Computed values

r2SCAN+rVV10 predicts that Eu3InO (Pm-3m) has a 11 component of the elastic stiffness tensor in Voigt notation of 80.3 GPa, a 12 component of the elastic stiffness tensor in Voigt notation of 39.5 GPa and a 44 component of the elastic stiffness tensor in Voigt notation of 31.3 GPa.

DFT-r2SCAN predicts that Y2RuIrGe2 (Pmc21) has a 44 component of the elastic stiffness tensor in Voigt notation of 68.6 GPa, a 55 component of the elastic stiffness tensor in Voigt notation of 74.5 GPa and a 66 component of the elastic stiffness tensor in Voigt notation of 76.3 GPa.

r2SCAN+rVV10 gives Y6InAs2Se3 (C2/m) a 44 component of the elastic stiffness tensor in Voigt notation of 77.1 GPa, a 55 component of the elastic stiffness tensor in Voigt notation of 39.4 GPa, a 66 component of the elastic stiffness tensor in Voigt notation of 35.3 GPa, a 15 component of the elastic stiffness tensor in Voigt notation of 17.4 GPa, a 25 component of the elastic stiffness tensor in Voigt notation of -10.3 GPa and a 35 component of the elastic stiffness tensor in Voigt notation of -8.0 GPa.

DFT-r2SCAN predicts that Ca3AgAl3Ge2 (P-62m) has a 11 component of the elastic stiffness tensor in Voigt notation of 121 GPa, a 12 component of the elastic stiffness tensor in Voigt notation of 33.5 GPa, a 13 component of the elastic stiffness tensor in Voigt notation of 31.1 GPa, a 33 component of the elastic stiffness tensor in Voigt notation of 142 GPa and a 44 component of the elastic stiffness tensor in Voigt notation of 62.2 GPa.

DFT-r2SCAN predicts that LiSn (P2/m) has a 46 component of the elastic stiffness tensor in Voigt notation of -0.7 GPa.

DFT-r2SCAN gives CaMg5 (Cmmm) a 44 component of the elastic stiffness tensor in Voigt notation of 25.6 GPa, a 55 component of the elastic stiffness tensor in Voigt notation of 21.7 GPa and a 66 component of the elastic stiffness tensor in Voigt notation of 35.6 GPa.

r2SCAN+rVV10 predicts that C5H4BrCl2CuN (C2/c) has a 46 component of the elastic stiffness tensor in Voigt notation of 1.0 GPa.

DFT-r2SCAN predicts that LaHfAs2 (R-3m) has a 11 component of the elastic stiffness tensor in Voigt notation of 167 GPa, a 12 component of the elastic stiffness tensor in Voigt notation of 48.7 GPa, a 13 component of the elastic stiffness tensor in Voigt notation of 72.8 GPa, a 33 component of the elastic stiffness tensor in Voigt notation of 159 GPa, a 44 component of the elastic stiffness tensor in Voigt notation of 81.3 GPa and a 14 component of the elastic stiffness tensor in Voigt notation of 29.7 GPa.

DFT-r2SCAN predicts that V5W2Mo4 (C2/m) has a 11 component of the elastic stiffness tensor in Voigt notation of 402 GPa, a 12 component of the elastic stiffness tensor in Voigt notation of 160 GPa, a 13 component of the elastic stiffness tensor in Voigt notation of 169 GPa, a 22 component of the elastic stiffness tensor in Voigt notation of 414 GPa, a 23 component of the elastic stiffness tensor in Voigt notation of 165 GPa and a 33 component of the elastic stiffness tensor in Voigt notation of 398 GPa.

DFT-r2SCAN predicts that KGaH3BP2O10 (C2/c) has a 44 component of the elastic stiffness tensor in Voigt notation of 51.5 GPa, a 55 component of the elastic stiffness tensor in Voigt notation of 40.6 GPa, a 66 component of the elastic stiffness tensor in Voigt notation of 41.1 GPa, a 15 component of the elastic stiffness tensor in Voigt notation of -1.5 GPa, a 25 component of the elastic stiffness tensor in Voigt notation of -21.5 GPa and a 35 component of the elastic stiffness tensor in Voigt notation of -17.5 GPa.

DFT-r2SCAN gives MgPd6Al (P4/mmm) a 11 component of the elastic stiffness tensor in Voigt notation of 234 GPa, a 12 component of the elastic stiffness tensor in Voigt notation of 92.6 GPa, a 13 component of the elastic stiffness tensor in Voigt notation of 153 GPa, a 33 component of the elastic stiffness tensor in Voigt notation of 189 GPa, a 44 component of the elastic stiffness tensor in Voigt notation of 77.8 GPa and a 66 component of the elastic stiffness tensor in Voigt notation of 12.6 GPa.

DFT-r2SCAN gives Ca4TbO(BO3)3 (Cm) a 44 component of the elastic stiffness tensor in Voigt notation of 28.5 GPa, a 55 component of the elastic stiffness tensor in Voigt notation of 46.4 GPa, a 66 component of the elastic stiffness tensor in Voigt notation of 54.2 GPa, a 15 component of the elastic stiffness tensor in Voigt notation of 4.3 GPa, a 25 component of the elastic stiffness tensor in Voigt notation of 0.4 GPa and a 35 component of the elastic stiffness tensor in Voigt notation of 4.5 GPa.